{"compound": "Ba2IrTaO6", "space_group": "Fm-3m", "system": "at 300 K", "method": "r²SCAN", "phonon thermal conductivity [W m-1 K-1]": 10, "lattice contribution to thermal conductivity in the isotopically pure limit [W m-1 K-1]": 10, "lattice thermal conductivity at a grain size of 100 nm [W m-1 K-1]": 7.2, "lattice thermal diffusivity αL [mm²/s]": 4.2, "isochoric volumetric heat capacity [MJ/(m³ K)]": 2.49, "heat-capacity-weighted mean anharmonic linewidth relative to frequency (%)": 1.3}
{"compound": "RuScSrO6", "space_group": "P312, no. 149", "system": "at 300 K", "method": "r²SCAN", "remark": "metallic, and in good metals electrons carry most of the heat; the lattice part leaves out scattering by electrons, so may be too high", "κL along a [W m-1 K-1]": 2.5, "phonon thermal conductivity along b [W m-1 K-1]": 2.5, "κph ∥ c [W m-1 K-1]": 1.7}
{"compound": "AgMgCr4Se8", "space_group": "F-43m", "system": "at 600 K", "method": "r²SCAN", "remark": "metallic, and in good metals electrons carry most of the heat; the lattice part leaves out scattering by electrons, so may be too high", "phonon thermal conductivity [W m-1 K-1]": 2.6, "lattice contribution to thermal conductivity in the isotopically pure limit [W m-1 K-1]": 2.6, "lattice thermal conductivity at a grain size of 100 nm [W m-1 K-1]": 1.7, "lattice thermal diffusivity αL [mm²/s]": 1.4, "isochoric volumetric heat capacity [MJ/(m³ K)]": 1.86, "heat-capacity-weighted mean anharmonic linewidth relative to frequency (%)": 3.1}
{"compound": "Bi2Ba5O10", "space_group": "Cc, no. 9", "system": "at 300 K", "method": "r²SCAN", "κL along a [W m-1 K-1]": 0.74, "phonon thermal conductivity along b [W m-1 K-1]": 0.70, "κph ∥ c [W m-1 K-1]": 0.81}
{"compound": "Co20Mn3B6", "space_group": "Fm-3m, no. 225", "system": "at 600 K", "method": "r²SCAN", "remark": "metallic, and in good metals electrons carry most of the heat; by PBEsol, their part is 5.2 W/(m K) at 300 K; the lattice part leaves out scattering by electrons, so may be too high", "phonon thermal conductivity [W m-1 K-1]": 4.0, "lattice contribution to thermal conductivity in the isotopically pure limit [W m-1 K-1]": 4.0, "lattice thermal conductivity at a grain size of 100 nm [W m-1 K-1]": 3.2, "lattice thermal diffusivity αL [mm²/s]": 0.99, "isochoric volumetric heat capacity [MJ/(m³ K)]": 4.05, "heat-capacity-weighted mean anharmonic linewidth relative to frequency (%)": 2.2}
{"compound": "CuBiO3", "space_group": "Pnma, no. 62", "system": "at 300 K", "method": "r²SCAN", "κL along a [W m-1 K-1]": 4.0, "phonon thermal conductivity along b [W m-1 K-1]": 6.7, "κph ∥ c [W m-1 K-1]": 3.7}
{"compound": "CoBaTeO6", "space_group": "C2, no. 5", "system": "at 600 K", "method": "r²SCAN+U", "phonon thermal conductivity [W m-1 K-1]": 3.0, "lattice contribution to thermal conductivity in the isotopically pure limit [W m-1 K-1]": 3.0, "lattice thermal conductivity at a grain size of 100 nm [W m-1 K-1]": 2.5, "lattice thermal diffusivity αL [mm²/s]": 1.1, "isochoric volumetric heat capacity [MJ/(m³ K)]": 2.64, "heat-capacity-weighted mean anharmonic linewidth relative to frequency (%)": 3.5}
{"compound": "Be2ZnSe3", "space_group": "Cc, no. 9", "system": "at 300 K", "method": "r²SCAN", "phonon thermal conductivity [W m-1 K-1]": 19, "lattice contribution to thermal conductivity in the isotopically pure limit [W m-1 K-1]": 21, "lattice thermal conductivity at a grain size of 100 nm [W m-1 K-1]": 7.4, "lattice thermal diffusivity αL [mm²/s]": 10, "isochoric volumetric heat capacity [MJ/(m³ K)]": 1.87, "heat-capacity-weighted mean anharmonic linewidth relative to frequency (%)": 0.55}
{"compound": "Au2PdO4", "space_group": "P4/ncc, no. 130", "system": "at 300 K", "method": "r²SCAN", "remark": "metallic, and in good metals electrons carry most of the heat; the lattice part leaves out scattering by electrons, so may be too high", "κL along a [W m-1 K-1]": 12, "phonon thermal conductivity along b [W m-1 K-1]": 12, "κph ∥ c [W m-1 K-1]": 23}
{"compound": "W3MoTe6Se2", "space_group": "P-6m2", "system": "at 300 K", "method": "r²SCAN+rVV10", "κL along a [W m-1 K-1]": 32, "phonon thermal conductivity along b [W m-1 K-1]": 32, "κph ∥ c [W m-1 K-1]": 1.1}
{"compound": "AgLaSrTe2Se", "space_group": "Cmcm, no. 63", "system": "at 300 K", "method": "r²SCAN+rVV10", "κL along a [W m-1 K-1]": 1.8, "phonon thermal conductivity along b [W m-1 K-1]": 1.1, "κph ∥ c [W m-1 K-1]": 1.2}
{"compound": "hexagonal elpasolite AlNaCs2F6", "space_group": "R-3m, no. 166", "system": "at 300 K", "method": "r²SCAN", "phonon thermal conductivity [W m-1 K-1]": 1.4, "lattice contribution to thermal conductivity in the isotopically pure limit [W m-1 K-1]": 1.4, "lattice thermal conductivity at a grain size of 100 nm [W m-1 K-1]": 1.1, "lattice thermal diffusivity αL [mm²/s]": 0.63, "isochoric volumetric heat capacity [MJ/(m³ K)]": 2.18, "heat-capacity-weighted mean anharmonic linewidth relative to frequency (%)": 4.0}
{"compound": "perovskite barium stannate", "system": "at 600 K", "method": "r²SCAN", "phonon thermal conductivity [W m-1 K-1]": 4.0, "lattice contribution to thermal conductivity in the isotopically pure limit [W m-1 K-1]": 4.0, "lattice thermal conductivity at a grain size of 100 nm [W m-1 K-1]": 3.3, "lattice thermal diffusivity αL [mm²/s]": 1.4, "isochoric volumetric heat capacity [MJ/(m³ K)]": 2.78, "heat-capacity-weighted mean anharmonic linewidth relative to frequency (%)": 5.5}
{"compound": "MgGa4O7", "space_group": "C2/c", "system": "at 600 K", "method": "r²SCAN", "phonon thermal conductivity [W m-1 K-1]": 3.4, "lattice contribution to thermal conductivity in the isotopically pure limit [W m-1 K-1]": 3.4, "lattice thermal conductivity at a grain size of 100 nm [W m-1 K-1]": 2.8, "lattice thermal diffusivity αL [mm²/s]": 1.1, "isochoric volumetric heat capacity [MJ/(m³ K)]": 3.08, "heat-capacity-weighted mean anharmonic linewidth relative to frequency (%)": 3.2}
{"compound": "CuCo3P4O16", "space_group": "Pm, no. 6", "system": "at 600 K", "method": "r²SCAN+U", "κL along a [W m-1 K-1]": 1.4, "phonon thermal conductivity along b [W m-1 K-1]": 2.5, "κph ∥ c [W m-1 K-1]": 1.8}
{"compound": "antiperovskite BiMg3N", "system": "at 600 K", "method": "r²SCAN", "phonon thermal conductivity [W m-1 K-1]": 3.3, "lattice contribution to thermal conductivity in the isotopically pure limit [W m-1 K-1]": 3.3, "lattice thermal conductivity at a grain size of 100 nm [W m-1 K-1]": 2.6, "lattice thermal diffusivity αL [mm²/s]": 1.4, "isochoric volumetric heat capacity [MJ/(m³ K)]": 2.36, "heat-capacity-weighted mean anharmonic linewidth relative to frequency (%)": 4.7}